formula; space group; case; functional; result
rhombohedral Mg2CoWO6; R3; -; HSE06; "theoretical maximum bandgap in the neighbourhood of the Fermi energy 3.566 eV; theoretical ε(lowest unoccupied) − ε(highest occupied) 3.566 eV; maximum local spin moment 2.656 μ_B"
cubic Re3Ir; Pm-3m; +2% biaxial strain in (001), no Poisson relaxation; HSE06; theoretical bandgap 0.00 eV
PrOsPO; P4/nmm; -; r2SCAN; total DOS at the Fermi energy calculated with SOC 0.17 per eV per atom
rhombohedral Y3Rh8In; R3m; -; r2SCAN; "In 5p PDOS per atom integrated over occupied states 2.0; normalized first moment of the occupied In 5p projected density of states about E_F -3.40 eV"